tetragonal Cd4SbAsBr2 in I-4, no. 82 by HSE06 => cell volume 538.9 Å³, number of formula units Z 2
orthorhombic Mg3PbSeTe3 in Pmm2, no. 25 by LDA => cell volume (Z = 1) 271.0 Å³
rhombohedral AuNaC2N2 in R-3, no. 148 by r2SCAN => cell volume (hexagonal axes) 932.9 Å³, number of atoms in the cell 54
cubic zinc vanadium oxide Zn2VO4 in Fd-3m, no. 227 by r2SCAN => cell volume 592.0 Å³, number of formula units Z 8
TaZrC in P31m by SevenNet-0 (machine-learned potential) => cell volume 137.4 Å³, number of atoms in the cell 9, volume per atom 15.27 Å³
cubic Ni-W compound NiW2 in Fm-3m, no. 225 by AM05 => cell volume 185.4 Å³, number of formula units Z 4
BaSr3Ga4Si4 in P-6m2 by GAM => cell volume 304.1 Å³, number of formula units Z 1
chalcostibite CuSbS2 in Pnma by r²SCAN-L => cell volume (16 atoms) 339.7 Å³, volume per atom 21.23 Å³